DFT results

formula	symmetry	theory	result
Ni2Rh5Pt	I4/mmm	r²SCAN	resistivity times mean free path along worst axis 5.72 ×10⁻¹⁶ Ω m²; spin polarisation of current -9 %
Li4AlIrO6	No. 5	r²SCAN	resistivity times mean free path along worst axis 404 ×10⁻¹⁶ Ω m²; spin polarisation of current -100 %
La3Sn4	Cmcm	r²SCAN	resistivity times mean free path along worst axis 60.0 ×10⁻¹⁶ Ω m²
V12ZnSn3	No. 47	r²SCAN	resistivity times mean free path along worst axis 68.0 ×10⁻¹⁶ Ω m²
TiIr6Ga5	No. 71	r²SCAN	resistivity times mean free path along worst axis 34.8 ×10⁻¹⁶ Ω m²
Ti2VPd9	No. 123	r²SCAN	resistivity times mean free path along worst axis 66.5 ×10⁻¹⁶ Ω m²
FeV2Se4	C2/m	r²SCAN	resistivity times mean free path along worst axis 260 ×10⁻¹⁶ Ω m²
Pt3CuAg2	No. 164	r²SCAN	resistivity times mean free path along worst axis 17.6 ×10⁻¹⁶ Ω m²
ZrCo6Ga5	Cmmm	r²SCAN	resistivity times mean free path along worst axis 50.9 ×10⁻¹⁶ Ω m²
LiAm2O3	No. 71	r²SCAN	resistivity times mean free path along worst axis 70.4 ×10⁻¹⁶ Ω m²; spin polarisation of current 100 %
SrLa2MgIr	No. 123	r²SCAN	resistivity times mean free path along worst axis 37.6 ×10⁻¹⁶ Ω m²
YRu4P2	No. 136	r²SCAN	resistivity times mean free path along worst axis 18.2 ×10⁻¹⁶ Ω m²
ScHf2Zr3	No. 189	r²SCAN	resistivity times mean free path along worst axis 26.0 ×10⁻¹⁶ Ω m²
CaRh4P3	No. 123	r²SCAN	resistivity times mean free path along worst axis 21.8 ×10⁻¹⁶ Ω m²
NaAg2IrCl8	P2/m	r2SCAN+rVV10	resistivity times mean free path along worst axis 106 ×10⁻¹⁶ Ω m²; spin polarisation of current -83 %
HfZrN2	R-3m	r²SCAN	resistivity times mean free path along worst axis 9.07 ×10⁻¹⁶ Ω m²
YRh2IrC	No. 123	r²SCAN	resistivity times mean free path along worst axis 74.6 ×10⁻¹⁶ Ω m²
Ba3AuIn2	No. 15	r²SCAN	resistivity times mean free path along worst axis 81.2 ×10⁻¹⁶ Ω m²
TaVGeC	No. 186	r²SCAN	resistivity times mean free path along worst axis 15.1 ×10⁻¹⁶ Ω m²
Pt3CuSi5	C2/c	r²SCAN	resistivity times mean free path along worst axis 18.4 ×10⁻¹⁶ Ω m²
Au3InGe	No. 11	r²SCAN	resistivity times mean free path along worst axis 16.7 ×10⁻¹⁶ Ω m²
Ba2Rh3AgBi4	No. 115	r2SCAN+rVV10	resistivity times mean free path along worst axis 31.5 ×10⁻¹⁶ Ω m²
CaBi2	No. 141	r2SCAN+rVV10	resistivity times mean free path along worst axis 151 ×10⁻¹⁶ Ω m²
LaPtGe	No. 44	r²SCAN	resistivity times mean free path along worst axis 37.0 ×10⁻¹⁶ Ω m²